When Ti8CN2 [C2/m, monoclinic] is calculated with DFT (r2SCAN), the modulus of rigidity is 95.8 GPa, the Young's modulus E is 241 GPa, the Poisson's ratio ν is 0.26, the density is 4.68 g/cm³, the bulk modulus under hydrostatic loading is 166 GPa and the elastic anisotropy index Aᵁ is 0.22. When ordered Hg0.25Cd0.75O [Pmn21, orthorhombic] is calculated with DFT (r2SCAN), the modulus of rigidity is 11.5 GPa, the Young's modulus E is 33.2 GPa, the Poisson's ratio ν is 0.44, the density is 7.53 g/cm³, the bulk modulus under hydrostatic loading is 84.8 GPa and the elastic anisotropy index Aᵁ is 0.73. We ran DFT (r2SCAN) on Zr2S3 [R-3, rhombohedral] and found that its modulus of rigidity is 49.7 GPa, its Young's modulus E is 124 GPa, its Poisson's ratio ν is 0.24, its density is 4.39 g/cm³, its bulk modulus under hydrostatic loading is 80.1 GPa and its elastic anisotropy index Aᵁ is 0.15. When Zr2S3 (cubic) is measured, the density is 4.29 g/cm³ (theoretical density). When Zn3Sn2O7 [Cmc21] is calculated with DFT (r2SCAN), the modulus of rigidity is 79.2 GPa, the Young's modulus E is 208 GPa, the Poisson's ratio ν is 0.31, the density is 6.82 g/cm³, the bulk modulus under hydrostatic loading is 183 GPa and the elastic anisotropy index Aᵁ is 0.07. We ran DFT (r2SCAN) on CoHoSi [Pnma, orthorhombic] and found that its modulus of rigidity is 64 GPa and its Young's modulus E is 158 GPa. When Sn2Ga3RuY3 [P-62m, hexagonal] is calculated with DFT (r2SCAN), the modulus of rigidity is 46.0 GPa, the Young's modulus E is 115 GPa, the Poisson's ratio ν is 0.25, the density is 6.85 g/cm³, the bulk modulus under hydrostatic loading is 76.5 GPa and the elastic anisotropy index Aᵁ is 0.68. When Ni2TbSi2 [I4/mmm, tetragonal] is calculated with DFT (r2SCAN), the modulus of rigidity is 78 GPa and the Young's modulus E is 199 GPa. We ran DFT (r2SCAN) on Zn5Ag7La [Imm2, orthorhombic] and found that its modulus of rigidity is 24.9 GPa, its Young's modulus E is 68.7 GPa, its Poisson's ratio ν is 0.38, its density is 8.93 g/cm³, its bulk modulus under hydrostatic loading is 93.4 GPa and its elastic anisotropy index Aᵁ is 1.1. We ran DFT (PBEsol) on Ta4C3 [P63/mmc, hexagonal] and found that its modulus of rigidity is 180 GPa and its Young's modulus E is 449 GPa. When gamma-CuI is calculated with DFT (r2SCAN), the modulus of rigidity is 16 GPa and the Young's modulus E is 42 GPa. When HfCoAl5 [P4/mmm] is calculated with DFT (r2SCAN), the modulus of rigidity is 86.3 GPa, the Young's modulus E is 210 GPa, the Poisson's ratio ν is 0.22, the density is 5.61 g/cm³, the bulk modulus under hydrostatic loading is 124 GPa and the elastic anisotropy index Aᵁ is 0.09. We ran DFT (r2SCAN) on Al8Fe4Er [I4/mmm, tetragonal] and found that its modulus of rigidity is 90.2 GPa, its Young's modulus E is 217 GPa, its Poisson's ratio ν is 0.20, its density is 5.35 g/cm³, its bulk modulus under hydrostatic loading is 121 GPa and its elastic anisotropy index Aᵁ is 0.28. We ran DFT (r2SCAN) on YNa3Br6 [P21/c, monoclinic] and found that its modulus of rigidity is 9 GPa and its Young's modulus E is 23 GPa. When Al3NiHf3Ge2 [P-62m, hexagonal] is calculated with DFT (r2SCAN), the modulus of rigidity is 70.9 GPa, the Young's modulus E is 182 GPa, the Poisson's ratio ν is 0.28, the density is 9.21 g/cm³, the bulk modulus under hydrostatic loading is 138 GPa and the elastic anisotropy index Aᵁ is 0.63. We ran r²SCAN+rVV10 on Zn2SiO4 [R-3] and found that its modulus of rigidity is 34 GPa and its Young's modulus E is 94 GPa. When La5Ti4O15 [P21/c] is calculated with r²SCAN+U, the modulus of rigidity is 66.7 GPa, the Young's modulus E is 176 GPa, the Poisson's ratio ν is 0.32, the density is 6.32 g/cm³, the bulk modulus under hydrostatic loading is 159 GPa and the elastic anisotropy index Aᵁ is 0.29. We ran DFT (r2SCAN) on BiAg3Mg4 [R-3m, rhombohedral] and found that its modulus of rigidity is 18.3 GPa, its Young's modulus E is 49.2 GPa, its Poisson's ratio ν is 0.35, its density is 6.35 g/cm³, its bulk modulus under hydrostatic loading is 53.0 GPa and its elastic anisotropy index Aᵁ is 3.3. We ran r²SCAN+rVV10 on Y3C2 [P-3m1, trigonal] and found that its modulus of rigidity is 30.0 GPa, its Young's modulus E is 76.8 GPa, its Poisson's ratio ν is 0.28, its density is 4.60 g/cm³, its bulk modulus under hydrostatic loading is 53.5 GPa and its elastic anisotropy index Aᵁ is 4.8. When GaZn2LiSe4 [I-42m, tetragonal] is calculated with DFT (r2SCAN), the modulus of rigidity is 24.9 GPa, the Young's modulus E is 64.6 GPa, the Poisson's ratio ν is 0.29, the density is 4.74 g/cm³, the bulk modulus under hydrostatic loading is 52.3 GPa and the elastic anisotropy index Aᵁ is 0.80. When AlIr2La2 [Immm, orthorhombic] is calculated with DFT (r2SCAN), the modulus of rigidity is 25.2 GPa, the Young's modulus E is 69.9 GPa, the Poisson's ratio ν is 0.39, the density is 10.2 g/cm³, the bulk modulus under hydrostatic loading is 104 GPa and the elastic anisotropy index Aᵁ is 1.3. We ran DFT (r2SCAN) on GaRuCu2 [P4/mmm, tetragonal] and found that its modulus of rigidity is 67.3 GPa, its Young's modulus E is 180 GPa, its Poisson's ratio ν is 0.33, its density is 9.71 g/cm³, its bulk modulus under hydrostatic loading is 181 GPa and its elastic anisotropy index Aᵁ is 2.7. When Bi4GaTi3Cs [P6/mmm, hexagonal] is calculated with r²SCAN+rVV10, the modulus of rigidity is 18 GPa and the Young's modulus E is 45 GPa. We ran DFT (r2SCAN) on Y12Hf15N28 [R-3] and found that its modulus of rigidity is 158 GPa and its Young's modulus E is 381 GPa. We ran DFT (r2SCAN) on PdBiSr2O6 [P21/c, monoclinic] and found that its modulus of rigidity is 59.2 GPa, its Young's modulus E is 156 GPa, its Poisson's ratio ν is 0.32, its density is 7.10 g/cm³, its bulk modulus under hydrostatic loading is 140 GPa and its elastic anisotropy index Aᵁ is 0.24.